Computed values

compound & space group & method & remark & result & experiment \\
\hline
orthorhombic Pt$_{2}$SO & Fmmm & r²SCAN & - & density 11.64 g/cm³; mean distance to the nearest neighbour 2.174 Å; lattice constant a 6.498 Å; lattice constant b 6.605 Å; lattice constant c 11.65 Å; mean distance from S to its 4 nearest neighbours 2.224 Å & - \\
Li2MgGa & Fm-3m & r²SCAN & - & density 2.736 g/cm³; mean distance to the nearest neighbour 2.771 Å; lattice constant a 6.398 Å; mean distance from the Ga site to its 8 nearest neighbours 2.771 Å & - \\
tetragonal LiPt$_{2}$Al & I4/mmm & r²SCAN & - & density 13.20 g/cm³; energy above competing phases -60 meV/atom; cohesive energy 5.15 eV/atom; states at Fermi level 0.17 per eV per atom & - \\
orthorhombic MoFe$_{2}$Ge & Ama2 & r²SCAN & - & density 8.604 g/cm³; mean distance to the nearest neighbour 2.428 Å; lattice constant a 4.653 Å; lattice constant b 6.811 Å; lattice constant c 6.827 Å; mean distance from the Fe site to its 14 nearest neighbours 2.769 Å & - \\
amorphous Zr$_{51}$P$_{20}$Ta$_{19}$Cu$_{10}$ alloy & - & r²SCAN & a learned potential made the glass & density 8.18 g/cm³ & - \\
a-W$_{50}$B$_{37}$Si$_{8}$Ta$_{5}$ & - & r²SCAN & a learned potential made the glass & density 14.5 g/cm³ & - \\
rhombohedral Na$_{2}$Co(CO$_{3}$)$_{2}$ & R-3 & r²SCAN+rVV10 & - & density 3.33 g/cm³; energy above competing phases 5 meV/atom; cohesive energy 5.30 eV/atom & - \\
amorphous 86HfO$_{2}$–14ZrO$_{2}$ (mol%) & - & r²SCAN+rVV10 & a learned potential made the glass & density 9.001 g/cm³; Young's modulus 151.532 GPa; mean coordination of the cations 6.505; mean bond length 2.110 Å; formation energy -3.725 eV/atom & - \\
rhombohedral Fe$_{4}$AlSi$_{3}$ & R-3m & r²SCAN & - & density 6.69 g/cm³; energy above competing phases 0 meV/atom; cohesive energy 4.83 eV/atom; states at Fermi level 0.26 per eV per atom & - \\
orthorhombic Pr$_{2}$Co$_{3}$Al$_{9}$ & Cmcm & r²SCAN & - & density 5.11 g/cm³; energy above competing phases 39 meV/atom; states at Fermi level 0.46 per eV per atom & - \\
monoclinic Hf$_{2}$NiGe & P2$_{1}$/m & r²SCAN & - & density 11.71 g/cm³; energy above competing phases 39 meV/atom; cohesive energy 5.97 eV/atom; states at Fermi level 0.61 per eV per atom & - \\
trigonal La$_{2}$Se$_{3}$ & P-3m1 & r²SCAN & - & density 5.617 g/cm³; mean distance to the nearest neighbour 3.002 Å; lattice constant a 4.835 Å; lattice constant c 7.517 Å; mean distance from the Se site to its first shell of neighbours 3.112 Å & La2Se3 (cubic, I-43d): density = 6.15 g/cm³ \\